[r²SCAN+rVV10] BaAgTeF (P4/nmm): formation energy from the elements = -2.2 eV per atom
[DFT-r2SCAN] AlGaFe (Fdd2, #43): formation energy from the elements = -0.1 eV per atom
[DFT-PBE] RbY2F7 (Fd-3m): formation energy from the elements = -3.8 eV per atom
[DFT-r2SCAN] GaWV4C4 (P-6m2, #187): formation energy from the elements = -0.5 eV per atom
[DFT-r2SCAN] Pa2Os2Ir4B (I4/mmm): formation energy from the elements = -0.7 eV per atom
[r²SCAN+rVV10] AgCuIBr (P63mc): formation energy from the elements = -0.3 eV per atom
[DFT-r2SCAN] MoTiLaSrO6 (P21, #4): formation energy from the elements = -3.1 eV per atom
[DFT-PBE] Pd2SbI2 (R3m, #160): formation energy from the elements = -0.3 eV per atom
[rev-vdW-DF2] Pb2NbMoSe4 (Pmm2): formation energy from the elements = -0.6 eV per atom
[MACE-MPA-0 (machine-learned potential)] CuMgO2 (R3m, #160): formation energy from the elements = -1.6 eV per atom
[DFT-r2SCAN] VNi4Be (P4/nmm): formation energy from the elements = -0.3 eV per atom
[r²SCAN+D3(BJ)] NaN3 (R-3m) (remark: doubtful: it includes the strain energy of another functional's geometry): formation energy from the elements = -0.2 eV per atom [experimental value: formation enthalpy = 22 kJ/mol (298 K)]
[DFT-PBE] InRhPr (P-62m, #189), treated as non-magnetic: formation energy from the elements = -0.7 eV per atom
[DFT-r2SCAN] Nb2AsN (P63/mmc): formation energy from the elements = -0.9 eV per atom
[AM05] NbHf2CN2 (I4mm, #107) (remark: doubtful: it includes the strain energy of another functional's geometry): formation energy from the elements = -1.5 eV per atom
[DFT-PBE] PdRh2Si (Pnma, #62): formation energy from the elements = -0.5 eV per atom
[DFT-r2SCAN] Ti2ON (R-3m): formation energy from the elements = -2.3 eV per atom
[DFT-PBE] strontium gallium tantalate (I4/m, #87): formation energy from the elements = -2.7 eV per atom
[DFT-PBE] Ag2InGaTe4 (I-4): formation energy from the elements = -0.2 eV per atom
[r²SCAN+rVV10] SnZnNa2Se4 (I-4, #82): formation energy from the elements = -0.9 eV per atom
[PET-OMAD-S (machine-learned potential)] TiV2B6 (R-3m): formation energy from the elements = -0.9 eV per atom
[DFT-r2SCAN] Ba2NF (P-3m1, #164): formation energy from the elements = -2.0 eV per atom
[r²SCAN+rVV10] Ti2AcLiO6 (Pmm2, #25): formation energy from the elements = -3.4 eV per atom
[DFT-r2SCAN] Ti2HfSn3O9 (P4mm, #99) (remark: doubtful: it includes the strain energy of another functional's geometry): formation energy from the elements = -2.6 eV per atom
[PET-MAD-S 1.6 (machine-learned potential)] AlSc2 (P63/mmc, #194): formation energy from the elements = -0.4 eV per atom
[DFT-PBE] BaTeS3 (Pnma): formation energy from the elements = -0.9 eV per atom
[r²SCANh] La2LiSbO6 (P21/c, #14): formation energy from the elements = -2.9 eV per atom
[DFT-PBE] PbAu2Ca2 (P4/mbm, #127): formation energy from the elements = -0.7 eV per atom
[DFT-r2SCAN] Al2WTi2C4 (R-3m, #166): formation energy from the elements = -0.5 eV per atom
[PET-OMAD-S (machine-learned potential)] ordered CdSe0.75S0.25 (P-43m, #215): formation energy from the elements = -0.6 eV per atom
[r²SCAN+rVV10] GeAs2Te (R3m): formation energy from the elements = 0.0 eV per atom
[DFT-PBE] VZr2N3 (P-3m1, #164) (remark: doubtful): formation energy from the elements = -1.4 eV per atom